* Fe7Cr6 [R-3m], (0001) biaxial strain, ε = +1%: PBEsol+DMFT γ 79.73 mJ/(mol K²)
* TiCoCu [I4mm], (001) biaxial strain, ε = +1.6%: PBEsol+DMFT γ 11.019 mJ/(mol K²)
* WRhPd6 [P4/mmm]: PBEsol+DMFT γ 22.304 mJ/(mol K²)
* TiRhPt [P63/mmc]: PBEsol+DMFT γ 5.073 mJ/(mol K²)
* ZrCrSi4C6 [Pmm2], -2% strain applied along the [001] axis: PBEsol+DMFT γ 13.98 mJ/(mol K²)
* Hf2ReMn3 [R-3m]: PBEsol+DMFT γ 54.408 mJ/(mol K²)
* NbVN2 [Pmm2], 2/2 superlattice: PBEsol+DMFT γ 2.064 mJ/(mol K²)
* Rh2Pt3 [R-3m]: PBEsol+DMFT γ 24.330 mJ/(mol K²)